Formula; Symmetry; Case; Functional; Remark; Result
YTl2BiSe4; P2/m; -; DFT-PBEsol; doubtful: the gap is so narrow that the bands may be inverted; harmonic mean of the directional hole effective masses 0.311 m_e
TlSnGaF6; No. 143; -; DFT-PBEsol; doubtful; harmonic mean of the directional hole effective masses 2.867 m_e
MgZnTh2N4; Pmm2; -; revTPSS; -; harmonic mean of the directional hole effective masses 1.299 m_e
HgZn2S2Se; Imm2; -; DFT (LDA); -; harmonic mean of the directional hole effective masses 0.190 m_e
KHBr2; No. 140; -; DFT-PBEsol; -; "harmonic mean of the directional hole effective masses 0.972 m_e; Hill shear modulus 7.21 GPa; VRH-averaged elastic modulus E 18.29 GPa; C11 26.25 GPa; C12 13.67 GPa"
γ-magnesium hydride; No. 60; -0.8% axial strain in the [010] direction; vdW-DF-cx; -; harmonic mean of the directional hole effective masses 1.143 m_e
Hf5SnSe12; No. 22; -; DFT-HSE06; -; harmonic mean of the directional hole effective masses 0.541 m_e
ordered Mg0.75Cd0.25O; No. 12; -; DFT-PBEsol; -; "harmonic mean of the directional hole effective masses 1.189 m_e; Hill shear modulus 89.77 GPa; VRH-averaged elastic modulus E 224.8 GPa; ν (Hill average) 0.252; polycrystalline longitudinal sound velocity 7.362 km s⁻¹"
SrZrTeO6; No. 149; -; DFT-PBEsol; -; "harmonic mean of the directional hole effective masses 5.527 m_e; Hill shear modulus 41.75 GPa; VRH-averaged elastic modulus E 108.7 GPa; C11 207.8 GPa; C12 108.5 GPa"
KBa2SbO; No. 123; -; mTASK; -; harmonic mean of the directional hole effective masses 0.343 m_e
Au2CdSiSeTe3; No. 8; -; BEEF-vdW; doubtful: the gap is so narrow that the bands may be inverted; harmonic mean of the directional hole effective masses 0.135 m_e
PbMn2Cl6; P-31m; +2% uniaxial strain along [0001], other dimensions held; DFT-PBEsol; doubtful; harmonic mean of the directional hole effective masses 1.245 m_e